Compound & Space group & Theory & n-type Fermi-level limit below EC [eV] & p-type doping limit above the VBM [eV] & max(n-type doping limit below CBM, p-type doping limit above VBM) [eV] \\
\hline
orthorhombic Bi2 Mg1 Sr2 & Cmc2_1, No. 36 & the study of doping limits (r²SCAN+rVV10, against HSE06's band edges) & -0.33 & -0.05 & -0.05 \\